K2GeSe3 in P-1, No. 2, mobile electrons / HSE06 + SOC / highest power factor over relaxation time (300 K): 7.3 ×10¹⁰ W/(m K² s) / highest power factor over relaxation time (600 K): 15 ×10¹⁰ W/(m K² s) / highest power factor over relaxation time (900 K): 18 ×10¹⁰ W/(m K² s)
RuCoNiAl3 in P4mm / r2SCAN meta-GGA / volume: 12.2 Å³/atom
dhcp copper / vdW-DF-cx (remark: doubtful) / mean Fermi velocity: 10.08 10⁵ m/s
TlPuS2 in R-3m, No. 166 / r²SCAN+rVV10 / field gradient Vzz (Tl): -5.73 ×10²¹ V/m² / field gradient's asymmetry (Tl): 0.03 / field gradient Vzz (S): 1.72 ×10²¹ V/m² / field gradient's asymmetry (S): 0.49 / quadrupole coupling size (S): 2.89 MHz / highest NQR line (S): 1.50 MHz
BaMgZn4 in P6/mmm, No. 191, spin-orbit: if heavy / r²SCAN with the coupling to phonons / Sommerfeld coefficient γ in r2SCAN, with any correction for spin-orbit coupling: 8.73 mJ/(mol K²)
Ti6BSb2 in P-62m, No. 189, Hf-for-Ti substitution (14-fold site), substitution level 1/18 / DFT-LDA / density of states within about 0.4 eV of the Fermi level: 0.704 states/eV per atom
Cr6GaAl in Pm-3, No. 200 / r2SCAN meta-GGA / mean Bader charge (Cr): 0.10 e / mean Bader charge (Ga): -0.79 e / mean Bader charge (Al): 0.16 e
Rb2AgGdF6 in Fm-3m, No. 225 / HSE06 hybrid DFT / calculated least direct gap: 4.86 eV
InAl2P3 in Cc, No. 9 / r2SCAN meta-GGA / volume: 22.1 Å³/atom
SrAg2AuIn in Imm2, No. 44 / r2SCAN meta-GGA / field gradient Vzz (Sr): 3.86 ×10²¹ V/m² / field gradient's asymmetry (Sr): 0.28 / quadrupole coupling size (Sr): 28.5 MHz / highest NQR line (Sr): 4.71 MHz / field gradient Vzz (In): -6.79 ×10²¹ V/m² / field gradient's asymmetry (In): 0.26
Cu2WO5 in C2/m / r2SCAN meta-GGA / shear modulus: 20.2 GPa / Young's modulus: 54.8 GPa / Poisson ratio: 0.36 / density: 6.04 g/cm³ / hydrostatic bulk modulus: 51.1 GPa / universal anisotropy index: 13
beta-iron disilicide / RPBE / formation energy: -0.39 eV/atom [expt.: formation enthalpy = -81.2 kJ/mol (β)]
scheelite-type YVO4 in I41/a, V vacancy / r²SCAN with HSE06 band edges / transition level above valence band (+2/+1): 1.62 eV / transition level below conduction band (+2/+1): 2.78 eV / transition level above valence band (+1/0): 2.18 eV / transition level below conduction band (+1/0): 2.22 eV
V0.25Fe1.75O3 in R-3c, random alloy / r²SCAN+U / mean sizes of spin moments in atomic spheres (Fe): 3.88 μB / mean sizes of spin moments in atomic spheres (V): 1.41 μB
LiCa2ReN4 in P21/m / r2SCAN meta-GGA / electron density of states mass: 1.1 m_e / effective density of conduction states at 300 K: 2.7e+19 per cm³ / distance to the next conduction band: 0.86 eV / hole mass: 1.5 m_e / hole density of states mass: 3.1 m_e / effective density of valence states at 300 K: 1.3e+20 per cm³
La2MnTiO6 in P21/c, No. 14, at 300 kelvin / r²SCAN+U / lattice thermal conductivity (a): 3.7 W/(m K) / lattice thermal conductivity (b): 2.8 W/(m K) / lattice thermal conductivity (c): 3.9 W/(m K)